Calculated properties

Hf2Ru3Sb2 in R3m by r2SCAN+rVV10 → unit cell volume (hexagonal axes) 376.5 Å³, number of atoms in the cell 21, volume per atom 17.93 Å³
BaAg2InSn in I-4m2 by r2SCAN → conventional cell volume (Z = 2) 269.6 Å³
Ga6P5As in R3 by vdW-DF-cx → unit-cell volume (hexagonal axes) 765.9 Å³, number of formula units Z 3, volume per atom 21.28 Å³
HgBe4Se5 in P-4m2 by r2SCAN+rVV10 → unit cell volume 1528 Å³, number of atoms in the cell 80
Rb2KCo2O4 in Fdd2 by PBE+U → unit cell volume (72 atoms) 1225 Å³
Hf5PbSe8 in C2/m by rVV10 → cell volume 674.1 Å³, number of formula units Z 2
RuPdGe2Si2 in R-3m by r2SCAN → conventional cell volume (hexagonal axes) 294.8 Å³, number of atoms in the cell 18
BaAu3Ge in I4mm by PBEsol → unit cell volume 226.8 Å³, number of formula units Z 2
InGaTe2 in P-3m1 by r2SCAN+rVV10 → unit cell volume 265.7 Å³, number of formula units Z 2
CdHg4S5 in P3m1 by PET-OMat-S (machine-learned potential) → cell volume V (20 atoms) 536.9 Å³, volume per atom 26.84 Å³
Cd2Zn2S3Se in P3m1 by Stillinger-Weber (force field) → unit cell volume 183.6 Å³, number of formula units Z 1
ZnGaPS in R3m by LDA → cell volume (hexagonal axes, 12 atoms) 232.2 Å³
LiLaSnTe in P4/nmm by PBE → unit cell volume 217.8 Å³, number of atoms in the cell 8
Ca3Pd15Bi2 in P6_3/mmc by r2SCAN → unit cell volume (Z = 2) 689.2 Å³, volume per atom 17.23 Å³
Pt5Ge in P-1 by r2SCAN+SOC → conventional cell volume 91.99 Å³, number of atoms in the cell 6
CsCo2ClF5 in Cc by r2SCAN → cell volume 610.6 Å³, number of formula units Z 4